Calculations on CrCo [P-6m2, no. 187] with mBEEF yield a conventional cell volume of 20.66 Å³ and a number of atoms in the cell of 2. Calculations on Na4NI [P-6m2, no. 187] with GGA-PBE yield a volume of the conventional unit cell (6 atoms) of 153.6 Å³. Calculations on InGa5As3Sb3 [P3m1, no. 156] with PET-MAD-S 1.6 (machine-learned potential) yield a unit-cell volume of 321.6 Å³ and a number of formula units Z of 1. Calculations on GaP (gallium phosphide) with r2SCAN+D4 yield a volume of the unit cell of 160.2 Å³, a number of formula units Z of 4 and a volume per atom of 20.02 Å³. With rVV10, we obtain for Na3WO4Cl [P4/nmm, no. 129] a cell volume (Z = 2) of 299.2 Å³ and a volume per atom of 16.62 Å³. With r2SCAN+U, we obtain for Sr4CoO5 [P2_1/m, no. 11] a volume of the unit cell (Z = 2) of 322.6 Å³. With HSE, we obtain for Ca3SnSe4 [P4/mmm] a unit cell volume of 212.9 Å³ and a number of formula units Z of 1. Calculations on Bi2MnTe4 (manganese bismuth telluride) [R-3m, no. 166] with BEEF-vdW yield a volume of the unit cell (hexagonal axes) of 716.9 Å³ and a number of formula units Z of 3. With r²SCAN, we obtain for CaIrO3F [Pc] a unit-cell volume of 155.6 Å³ and a number of formula units Z of 2. Calculations on zinc aluminate spinel with GGA-PBEsol yield a volume of the conventional unit cell (Z = 8) of 531.1 Å³ and a volume per atom of 9.484 Å³. Calculations on Nb4BPO2 [P-3m1, no. 164] with SevenNet-l3i5 (machine-learned potential) yield a cell volume of 98.93 Å³ and a number of atoms in the cell of 8. With PET-OMat-S (machine-learned potential), we obtain for Co2ZnSn [Fm-3m, no. 225] a unit cell volume (Z = 4) of 216.5 Å³. Calculations on Ti2TaAlC2 [P6_3/mmc, no. 194] with PET-OMat-S (machine-learned potential) yield a unit-cell volume of 157.3 Å³, a number of atoms in the cell of 12 and a volume per atom of 13.11 Å³. Calculations on Rb2SiTe4 [C2/m] with r2SCAN+rVV10 yield a cell volume V of 1121 Å³ and a number of atoms in the cell of 28. Calculations on LaEuTi2O6 [P4/mmm, no. 123] with GGA-PBEsol yield a cell volume (10 atoms) of 118.2 Å³. Calculations on Sr8AuAs5 [I-4] with r2SCAN+rVV10 yield a cell volume V (28 atoms) of 840.0 Å³ and a volume per atom of 30.00 Å³.